DFT results

At the r²SCAN level, TiZr4SiSb2 (I4/mcm) shows a real permittivity ε′ at 633 nm of 0.31 and an ε2 at 633 nm of 15.

According to r²SCAN, the tantalum niobium oxide TaNb2O6 (P42/mnm) has a real permittivity ε′ at 633 nm of 0.39 and an ε2 at 633 nm of 9.6.

According to r²SCAN, intermetallic Sc2Rh3Al (P4/mmm) has a real permittivity ε′ at 633 nm of -1.9 and an ε2 at 633 nm of 14.

At the r²SCAN level, intermetallic BaLa5In4 (P4/mmm) shows a real permittivity ε′ at 633 nm of -4.8 and an ε2 at 633 nm of 17.

At the r²SCAN+rVV10 level, intermetallic Ca3Zn2Bi4 (C2/m) shows a real permittivity ε′ at 633 nm of 20 and an ε2 at 633 nm of 13.

At the r²SCAN level, intermetallic Sr2AgHg (Amm2) shows a real permittivity ε′ at 633 nm of -9.2 and an ε2 at 633 nm of 7.3.

According to r²SCAN, Ti2Mo2Ni (I4/mmm) has a real permittivity ε′ at 633 nm of 0.38 and an ε2 at 633 nm of 35.

At the r²SCAN level, intermetallic TcBe8Al3 (P3m1) shows a real permittivity ε′ at 633 nm of 8.2 and an ε2 at 633 nm of 24.

At the r²SCAN level, the lanthanum platinum zinc silicide La2Pt4ZnSi3 (P-4m2) shows a real permittivity ε′ at 633 nm of -0.93 and an ε2 at 633 nm of 12.

At the r²SCAN level, intermetallic Mg2Pd3Zn3 (Pmmm) shows a real permittivity ε′ at 633 nm of -13 and an ε2 at 633 nm of 5.9.

According to r²SCAN, the hafnium vanadium boride HfV3B4 (Pmm2) has a real permittivity ε′ at 633 nm of 3.1 and an ε2 at 633 nm of 21.

According to r²SCAN, the yttrium platinum copper antimonide Y2Pt4CuSb3 (P-4m2) has a real permittivity ε′ at 633 nm of 2.3 and an ε2 at 633 nm of 12.

According to r²SCAN, ordered TiGa0.2Al0.8 (P4/mmm) has a real permittivity ε′ at 633 nm of 1.7 and an ε2 at 633 nm of 17.

At the r²SCAN level, Sr2RhZn5 (I4mm) shows a real permittivity ε′ at 633 nm of -9.3 and an ε2 at 633 nm of 13.

At the r²SCAN level, the tantalum niobium boride TaNb2B6 (P6/mmm) shows a real permittivity ε′ at 633 nm of -14 and an ε2 at 633 nm of 19.

At the r²SCAN level, intermetallic SrRh2Zn9 (I41/amd) shows a real permittivity ε′ at 633 nm of -7.8 and an ε2 at 633 nm of 16.

According to r²SCAN, the barium gold arsenide Ba2Au3As (Fmmm) has a real permittivity ε′ at 633 nm of 2.6 and an ε2 at 633 nm of 14.

At the r²SCAN level, intermetallic Y8NiSn2 (C2/m) shows a real permittivity ε′ at 633 nm of -0.21 and an ε2 at 633 nm of 15.

At the r²SCAN level, Hf5ZnIn4 (P4/mmm) shows a real permittivity ε′ at 633 nm of 4.6 and an ε2 at 633 nm of 17.

According to r²SCAN, intermetallic AgAu5 (P4/mmm) has a real permittivity ε′ at 633 nm of -12 and an ε2 at 633 nm of 1.4.

At the r²SCAN level, La2NiRu (Amm2) shows a real permittivity ε′ at 633 nm of -4.1 and an ε2 at 633 nm of 28.

At the r²SCAN level, the titanium gallium antimonide TiGaSb (P4/nmm) shows a real permittivity ε′ at 633 nm of 7.2 and an ε2 at 633 nm of 16.

At the r²SCAN level, intermetallic ScRuGa3 (Pm-3m) shows a real permittivity ε′ at 633 nm of 5.8 and an ε2 at 633 nm of 26.

At the r²SCAN level, the zirconium lead selenide Zr5Pb3Se (P63/mcm) shows a real permittivity ε′ at 633 nm of 5.2 and an ε2 at 633 nm of 18.

According to r²SCAN, intermetallic Sc3PdAu2 (P4/mmm) has a real permittivity ε′ at 633 nm of -4.0 and an ε2 at 633 nm of 5.1.

According to r²SCAN, intermetallic Y2NiGa (P21/m) has a real permittivity ε′ at 633 nm of -3.4 and an ε2 at 633 nm of 15.

At the r²SCAN level, intermetallic SrMgGa3 (I-4m2) shows a real permittivity ε′ at 633 nm of 3.3 and an ε2 at 633 nm of 28.

According to r²SCAN, ScHfRh2 (Fm-3m) has a real permittivity ε′ at 633 nm of -2.0 and an ε2 at 633 nm of 9.1.

At the r²SCAN level, intermetallic ScHfCuZn (P4mm) shows a real permittivity ε′ at 633 nm of 0.04 and an ε2 at 633 nm of 17.

At the r²SCAN level, intermetallic MgPt2Cu (I4/mmm) shows a real permittivity ε′ at 633 nm of -7.9 and an ε2 at 633 nm of 15.

According to r²SCAN, La2Rh3ZnSn4 (P-4m2) has a real permittivity ε′ at 633 nm of -3.6 and an ε2 at 633 nm of 13.

According to r²SCAN, intermetallic FeNiRhCu (F-43m) has a real permittivity ε′ at 633 nm of -0.44 and an ε2 at 633 nm of 38.